Computed values

GeMoP2F4 (Amm2) by PBE+D3(BJ) (remark: doubtful) => unit cell volume (Z = 2) 315.4 Å³
La4BiAs2Te (P-1) by DFT (r2SCAN) => unit cell volume (Z = 2) 520.7 Å³, volume per atom 32.54 Å³
cubic RbKCl2 (No. 225) by SOGGA => unit cell volume (16 atoms) 443.6 Å³
trigonal ZnIr2Sn2 (No. 164) by hybrid DFT (HSE06) => unit cell volume (Z = 1) 90.02 Å³
hexagonal LaAuSb (No. 186) by hybrid DFT (HSE06) => unit cell volume 161.7 Å³, number of formula units Z 2
hexagonal MnGa2Al6 (No. 189) by DFT-PBEsol => unit cell volume (Z = 1) 139.0 Å³, volume per atom 15.45 Å³
rhombohedral ZnGa6 (No. 148) by DFT (r2SCAN) => unit cell volume (hexagonal axes, 21 atoms) 369.4 Å³
tetragonal TiMnSn (No. 129) by DFT (r2SCAN) => unit cell volume 111.8 Å³, number of atoms in the cell 6
Ag3In4 (I4/mmm) by DFT (LDA) => unit cell volume 278.3 Å³, number of atoms in the cell 14
rhombohedral PdIn (No. 166) by PET-OMAD-S (machine-learned potential) => unit cell volume (hexagonal axes) 102.8 Å³, number of atoms in the cell 6
rhombohedral Sn3Se4 (No. 166) by r²SCAN+rVV10 => unit cell volume (hexagonal axes, Z = 3) 555.4 Å³, volume per atom 26.45 Å³
Nb2Ni2In (P4/mbm) by DFT (r2SCAN) => unit cell volume 154.4 Å³, number of atoms in the cell 10, volume per atom 15.44 Å³
S (Pm-3m) by revPBE+D3(BJ) => unit cell volume 16.03 Å³, number of atoms in the cell 1
SnPbSSe (Pm) by rev-vdW-DF2 => unit cell volume 215.2 Å³, number of atoms in the cell 8
SnGe4Se4Te (R3m) by hybrid DFT (HSE06) => unit cell volume (hexagonal axes) 752.2 Å³, number of formula units Z 3
tetragonal CsMgBi (No. 129) by hybrid DFT (HSE06) => unit cell volume 232.9 Å³, number of formula units Z 2, volume per atom 38.81 Å³
CuInSn2O6 (R3) by DFT (r2SCAN) => unit cell volume (hexagonal axes, 30 atoms) 371.0 Å³
rhombohedral MoSbF6 (No. 148) by PET-OMat-S (machine-learned potential) (remark: doubtful: it relaxed to a cell whose proportions differ from the given one's by over 8%) => unit cell volume (hexagonal axes, 24 atoms) 455.9 Å³
tetragonal Sr2Au2Bi (No. 127) by SOGGA => unit cell volume 273.1 Å³, number of formula units Z 2
HfIr2Pt (P4/mmm) by DFT (r2SCAN) => unit cell volume (Z = 1) 62.00 Å³
rhombohedral magnesium tellurite (No. 148) by r²SCAN+rVV10 => unit cell volume (hexagonal axes) 438.3 Å³, number of formula units Z 6
Ni3Pt3Al2 (Fmmm) by PET-OMat-S (machine-learned potential) => unit cell volume (32 atoms) 424.2 Å³
tetragonal AgCu3Cl4 (No. 121) by DFT (r2SCAN) => unit cell volume (Z = 2) 333.8 Å³
rhombohedral Cd5S4Se (No. 166) by MACE-MPA-0 (machine-learned potential) => unit cell volume (hexagonal axes, 30 atoms) 642.4 Å³